First-principles data

According to DFT (PBEsol), Al₃NiPt₂Hf₃ (space group P6̄2m, hexagonal) (+2.4% uniaxial deformation along [0001]) has an average DOS within approximately ±0.2 eV of the Fermi level of 0.381 states/eV per atom, an energy relative to the unstrained structure of 2.815 meV atom⁻¹ and a uniaxial normal stress (compression negative) of 1.378 GPa.
According to DFT-LDA, Ru₃V₅ (space group P4/mmm, tetragonal) ((001) plane strained biaxially by +2.25%) has an average DOS within approximately ±0.2 eV of the Fermi level of 1.161 states/eV per atom.
At the DFT-LDA level, A15 PtNb₃ shows an average DOS within approximately ±0.2 eV of the Fermi level of 1.229 states/eV per atom.
According to OFR2, Al₂PdF₅ (space group P4/mmm, tetragonal) (in the unit cell of PdTl₂F₅) has an average DOS within approximately ±0.2 eV of the Fermi level of 0.066 states/eV per atom.
According to DFT-LDA, a sheet of HfTa2SnSe8 (space group P2/m) (2 layers) has an average DOS within approximately ±0.2 eV of the Fermi level of 0.233 states/eV per atom.
According to DFT-LDA, Pd₅YTe (space group P4/mmm, tetragonal) has an average DOS within approximately ±0.2 eV of the Fermi level of 0.418 states/eV per atom.
According to DFT (r2SCAN), Co₆RhRu₃ (space group P3m1, trigonal) (+3% uniaxial deformation along [11̄00]) (remark: doubtful) has an average DOS within approximately ±0.2 eV of the Fermi level of 0.974 states/eV per atom, an energy relative to the unstrained structure of 9.493 meV atom⁻¹ and a uniaxial normal stress (compression negative) of 8.435 GPa.
At the WC level, a (112̄0) slab of ordered Hf₀.₅Zr₀.₅B₂ (space group P6/mmm, hexagonal) (film thickness 4.7 Å) shows an average DOS within approximately ±0.2 eV of the Fermi level of 0.392 states/eV per atom.
According to DFT (PBEsol), D1a Ni₄W (+2.4% uniaxial deformation along [110]) has an average DOS within approximately ±0.2 eV of the Fermi level of 0.901 states/eV per atom, an energy relative to the unstrained structure of 4.600 meV atom⁻¹ and a uniaxial normal stress (compression negative) of 5.639 GPa.
At the DFT (PBEsol) level, ScPt7 (space group Fm-3m) (remark: doubtful) shows an average DOS within approximately ±0.2 eV of the Fermi level of 0.991 states/eV per atom.
At the LAK level, Y4PdAl3 (space group Pmm2) shows an average DOS within approximately ±0.2 eV of the Fermi level of 0.697 states/eV per atom.
At the PBEsol+SOC level, SnCuAg₂ (space group Fm3̄m, cubic) shows an average DOS within approximately ±0.2 eV of the Fermi level of 0.224 states/eV per atom and a ⟨v_F⟩ of 11.52 10⁵ m/s.
At the PBEsol+SOC level, Sn₂Si₃C₄Ge (space group I4̄m2, tetragonal) shows an average DOS within approximately ±0.2 eV of the Fermi level of 0.136 states/eV per atom.
According to DFT (r2SCAN), ReKF₆ (space group Fm3̄m, cubic) (remark: doubtful: the average over energy may be far from the value at the Fermi level itself, and can even change the other way) has an average DOS within approximately ±0.2 eV of the Fermi level of 1.024 states/eV per atom.
At the DFT (r2SCAN) level, the (11-20) surface of Cu7Al (space group R-3m) (6.4 Å film) shows an average DOS within approximately ±0.2 eV of the Fermi level of 0.286 states/eV per atom.
According to DFT (r2SCAN), TiCuZnIn (space group Pmmm) has an average DOS within approximately ±0.2 eV of the Fermi level of 0.758 states/eV per atom and a ⟨v_F⟩ of 3.521 10⁵ m/s.